{"formula": "RbCrVI6", "sg": "P312", "xc": "r2SCAN with spin–orbit coupling", "Cr orbital moment for magnetization along the c axis [Bohr magnetons]": 0.058, "m_orb(Cr) for M ∥ [1 1̄ 0] [Bohr magnetons]": 0.051, "m_orb(V) for M ∥ [1 1̄ 0] [Bohr magnetons]": 0.003}
{"formula": "Co₂Fe₇Hf₃", "sg": "No. 166", "xc": "r2SCAN with spin–orbit coupling", "Co orbital moment for magnetization along the c axis [Bohr magnetons]": 0.142, "orbital moment of Co for a-axis magnetisation [Bohr magnetons]": 0.089}
{"formula": "AlAgNi₆", "sg": "No. 123", "xc": "r2SCAN with spin–orbit coupling", "Ag orbital moment for magnetization along the c axis [Bohr magnetons]": 0.006, "orbital moment of Ag for a-axis magnetisation [Bohr magnetons]": 0.003}
{"formula": "CoMnZrSi₂", "sg": "No. 119", "xc": "r2SCAN with spin–orbit coupling", "Co orbital moment for magnetization along the c axis [Bohr magnetons]": 0.037, "orbital moment of Co for a-axis magnetisation [Bohr magnetons]": 0.056}
{"formula": "Cr₂ZnO₆", "sg": "No. 12", "xc": "r2SCAN with spin–orbit coupling", "m_orb(Cr) for M ∥ b [Bohr magnetons]": -0.013, "chromium orbital moment m_orb for the [0.27 0 1] spin direction [Bohr magnetons]": -0.009}
{"formula": "TiCoRhGe", "sg": "F-43m", "xc": "r2SCAN with spin–orbit coupling", "orbital moment of Ti for a-axis magnetisation [Bohr magnetons]": 0.006, "orbital moment of Co for a-axis magnetisation [Bohr magnetons]": 0.039, "orbital moment of Rh for a-axis magnetisation [Bohr magnetons]": 0.008}
{"formula": "CoFe₅Si₂", "sg": "No. 115", "xc": "r2SCAN with spin–orbit coupling", "Co orbital moment for magnetization along the c axis [Bohr magnetons]": 0.032, "orbital moment of Co for a-axis magnetisation [Bohr magnetons]": 0.035}
{"formula": "Ni₂FeW", "sg": "No. 139", "xc": "r2SCAN with spin–orbit coupling", "Fe orbital moment for magnetization along the c axis [Bohr magnetons]": 0.094, "Ni orbital moment for magnetization along the c axis [Bohr magnetons]": 0.011, "orbital moment of Fe for a-axis magnetisation [Bohr magnetons]": 0.039}
{"formula": "Co₄Sr₃Ge₄", "sg": "No. 217", "xc": "r2SCAN with spin–orbit coupling", "orbital moment of Co for a-axis magnetisation [Bohr magnetons]": 0.058}
{"formula": "Ir₆MnV", "sg": "No. 187", "xc": "r2SCAN with spin–orbit coupling", "m_orb(V) for M ∥ [210] [Bohr magnetons]": 0.007, "m_orb(Mn) for M ∥ [210] [Bohr magnetons]": 0.083, "m_orb(V) for M ∥ b [Bohr magnetons]": 0.003, "m_orb(Mn) for M ∥ b [Bohr magnetons]": 0.083}
{"formula": "CuZn2MnS4", "sg": "I-42m", "xc": "r2SCAN with spin–orbit coupling", "Cu orbital moment for magnetization along the c axis [Bohr magnetons]": 0.023, "orbital moment of Cu for a-axis magnetisation [Bohr magnetons]": 0.035}
{"formula": "CrCu₄S₄", "sg": "No. 121", "xc": "r2SCAN with spin–orbit coupling", "Cr orbital moment for magnetization along the c axis [Bohr magnetons]": -0.050, "orbital moment of Cr for a-axis magnetisation [Bohr magnetons]": -0.044}
{"formula": "InCrTi₂", "sg": "No. 123", "xc": "r2SCAN with spin–orbit coupling", "orbital moment of Ti for a-axis magnetisation [Bohr magnetons]": -0.009}
{"formula": "MnTeSe₄", "sg": "No. 12", "xc": "r2SCAN with spin–orbit coupling", "m_orb(Mn) for M ∥ b [Bohr magnetons]": 0.030}